DFT results

## Zn3BeSe4 in I-42m
r2SCAN+rVV10 results
cell volume per atom: 21 Å³ per atom